{"compound": "ZnTe(100)/ZnSnSb2(100) stack, coincidence cell 3", "method": "r2SCAN+rVV10 with dielectric-dependent hybrid r2SCAN band edges", "remark": "not checked against measurements", "valence offset (film less substrate) [eV]": -0.65, "conduction offset (film less substrate) [eV]": 1.33}
{"compound": "Bi2S3(100)/Si(100) stack, coincidence cell 3", "method": "r2SCAN+rVV10 with HSE06 band edges", "valence offset (film less substrate) [eV]": -0.934, "conduction offset (film less substrate) [eV]": -0.423}
{"compound": "FeAs2(101)/Sr3Ti2O7(001) stack", "method": "r2SCAN+rVV10 with HSE06 band edges", "valence offset (film less substrate) [eV]": 2.58, "conduction offset (film less substrate) [eV]": 0.450}
{"compound": "AlP(110)/OsAs2(010) stack", "method": "r2SCAN+rVV10 with HSE06 band edges", "valence offset (film less substrate) [eV]": -0.16, "conduction offset (film less substrate) [eV]": 0.85}
{"compound": "BeS(110)/IrAs3(110) stack", "method": "r2SCAN+rVV10 with HSE06 band edges", "valence offset (film less substrate) [eV]": -2.91, "conduction offset (film less substrate) [eV]": 0.444}
{"compound": "CaI2(0001)/BaMg2As2(0001) stack", "method": "r2SCAN+rVV10 with HSE06 band edges", "valence offset (film less substrate) [eV]": -3.31, "conduction offset (film less substrate) [eV]": -0.607}
{"compound": "P41212 SiO2(101) on P-3m1 Ba5Ta4O15(0001)", "method": "r2SCAN+rVV10 with HSE06 band edges", "valence offset (film less substrate) [eV]": -3.75, "conduction offset (film less substrate) [eV]": -0.547}
{"compound": "AlN(10-10)/ScN(100) stack", "method": "r2SCAN+rVV10 with HSE06 band edges", "valence offset (film less substrate) [eV]": -1.65, "conduction offset (film less substrate) [eV]": 3.07}